Computed values

Formula; Space group; Theory; Result
Au2Si; Fm-3m; r²SCAN; "energy above hull 63 meV/atom; cohesive energy 3.79 eV/atom; states at Fermi level 0.35 per eV per atom; unenhanced Sommerfeld coefficient 2.46 mJ/(mol K²); density 13.07 g/cm³; formation energy with spin-orbit coupling 0.030 eV/atom"
CuHfPd2; P4/mmm; r²SCAN; "energy above hull 90 meV/atom; cohesive energy 5.19 eV/atom; states at Fermi level 0.28 per eV per atom; unenhanced Sommerfeld coefficient 2.68 mJ/(mol K²); density 12.08 g/cm³; formation energy with spin-orbit coupling -0.574 eV/atom"
Sb2Y; Cmce; r2SCAN+rVV10; "energy above hull 46 meV/atom; cohesive energy 4.20 eV/atom; states at Fermi level 0.24 per eV per atom; unenhanced Sommerfeld coefficient 1.74 mJ/(mol K²); density 6.67 g/cm³; formation energy with spin-orbit coupling -0.894 eV/atom"
Ga4IrPdY2; Amm2; r²SCAN; "energy above hull 9 meV/atom; cohesive energy 4.70 eV/atom; states at Fermi level 0.48 per eV per atom; unenhanced Sommerfeld coefficient 9.04 mJ/(mol K²); density 8.59 g/cm³; formation energy with spin-orbit coupling -0.843 eV/atom"
Bi2GaMg3; C2/m; r2SCAN+rVV10; "energy above hull 113 meV/atom; cohesive energy 2.41 eV/atom; states at Fermi level 0.28 per eV per atom; unenhanced Sommerfeld coefficient 3.96 mJ/(mol K²); density 6.41 g/cm³; formation energy with spin-orbit coupling -0.136 eV/atom"
Ba3NiZn2; Pnma; r²SCAN; "energy above hull 67 meV/atom; cohesive energy 2.38 eV/atom; states at Fermi level 0.88 per eV per atom; unenhanced Sommerfeld coefficient 12.48 mJ/(mol K²); density 4.72 g/cm³"
CuMgZnZr; F-43m; r²SCAN; "energy above hull 10 meV/atom; cohesive energy 3.41 eV/atom; states at Fermi level 0.39 per eV per atom; unenhanced Sommerfeld coefficient 3.72 mJ/(mol K²); density 6.09 g/cm³"
Au3Ba2Ge4Pt; P-4m2; r²SCAN; "energy above hull 55 meV/atom; cohesive energy 4.13 eV/atom; states at Fermi level 0.49 per eV per atom; unenhanced Sommerfeld coefficient 11.5 mJ/(mol K²); density 10.03 g/cm³; formation energy with spin-orbit coupling -0.581 eV/atom"
Ga4Ir5Mo; P4/mmm; r²SCAN; "energy above hull 57 meV/atom; cohesive energy 5.66 eV/atom; states at Fermi level 0.33 per eV per atom; unenhanced Sommerfeld coefficient 7.9 mJ/(mol K²); density 15.81 g/cm³; formation energy with spin-orbit coupling -0.380 eV/atom"
AsLaRh; P-6m2; r²SCAN; "energy above hull 34 meV/atom; cohesive energy 5.33 eV/atom; states at Fermi level 0.65 per eV per atom; unenhanced Sommerfeld coefficient 4.62 mJ/(mol K²); density 7.94 g/cm³"
Co2MoSi; P4/mmm; r²SCAN; "energy above hull 108 meV/atom; cohesive energy 5.15 eV/atom; states at Fermi level 0.54 per eV per atom; unenhanced Sommerfeld coefficient 5.08 mJ/(mol K²); density 8.72 g/cm³"
Mg3MnNi2; Fd-3m; r²SCAN; "energy above hull 0.0 meV/atom; cohesive energy 3.11 eV/atom; states at Fermi level 0.55 per eV per atom; unenhanced Sommerfeld coefficient 7.80 mJ/(mol K²); density 4.33 g/cm³"
Ga4Ni3Rh; R3; r²SCAN; "energy above hull 37 meV/atom; cohesive energy 4.29 eV/atom; states at Fermi level 0.57 per eV per atom; unenhanced Sommerfeld coefficient 10.80 mJ/(mol K²); density 9.07 g/cm³"
K3PuSe6Th2; C2/m; r2SCAN+rVV10; "energy above hull 36 meV/atom; cohesive energy 4.77 eV/atom; states at Fermi level 0.28 per eV per atom; unenhanced Sommerfeld coefficient 7.8 mJ/(mol K²); density 5.98 g/cm³; formation energy with spin-orbit coupling -1.803 eV/atom"
Ga2IrZr2; P4/mnc; r²SCAN; "energy above hull 17 meV/atom; cohesive energy 5.67 eV/atom; states at Fermi level 0.16 per eV per atom; unenhanced Sommerfeld coefficient 1.90 mJ/(mol K²); density 9.73 g/cm³; formation energy with spin-orbit coupling -0.832 eV/atom"
IrO5Y; C2/c; r²SCAN; "energy above hull 135 meV/atom; cohesive energy 5.32 eV/atom; states at Fermi level 0.43 per eV per atom; unenhanced Sommerfeld coefficient 7.07 mJ/(mol K²); density 6.18 g/cm³; formation energy with spin-orbit coupling -1.703 eV/atom"
Ca2Mg; I4/mmm; r²SCAN; "energy above hull 17 meV/atom; cohesive energy 2.01 eV/atom; states at Fermi level 0.94 per eV per atom; unenhanced Sommerfeld coefficient 6.63 mJ/(mol K²); density 1.63 g/cm³"
La2RuZn; P21/m; r²SCAN; "energy above hull 68 meV/atom; cohesive energy 4.22 eV/atom; states at Fermi level 0.76 per eV per atom; unenhanced Sommerfeld coefficient 7.16 mJ/(mol K²); density 7.26 g/cm³"
Fe9Ge2Zn; I4/mmm; r²SCAN; "energy above hull 51 meV/atom; cohesive energy 4.28 eV/atom; states at Fermi level 0.50 per eV per atom; unenhanced Sommerfeld coefficient 14.2 mJ/(mol K²); density 8.16 g/cm³"
MnNiGa2; P4/mmm; r²SCAN; "energy above hull 62 meV/atom; cohesive energy 3.68 eV/atom; states at Fermi level 0.44 per eV per atom; unenhanced Sommerfeld coefficient 4.16 mJ/(mol K²); density 8.14 g/cm³"
CuMg3Sr; P21/m; r²SCAN; "energy above hull 83 meV/atom; cohesive energy 2.19 eV/atom; states at Fermi level 0.51 per eV per atom; unenhanced Sommerfeld coefficient 6.00 mJ/(mol K²); density 3.01 g/cm³"
Ca2MnO6Rh; C2/m; r2SCAN+U; "energy above hull 61 meV/atom; states at Fermi level 0.37 per eV per atom; unenhanced Sommerfeld coefficient 8.8 mJ/(mol K²); density 5.10 g/cm³"
lead(II) hydride (PbH2); P4/nmm; r2SCAN+rVV10; "energy above hull 68 meV/atom; cohesive energy 2.53 eV/atom; states at Fermi level 0.10 per eV per atom; unenhanced Sommerfeld coefficient 0.72 mJ/(mol K²); density 5.79 g/cm³; formation energy with spin-orbit coupling 0.060 eV/atom"
PdSrZn2; R3m; r²SCAN; "energy above hull 10 meV/atom; cohesive energy 2.69 eV/atom; states at Fermi level 0.47 per eV per atom; unenhanced Sommerfeld coefficient 4.44 mJ/(mol K²); density 5.98 g/cm³"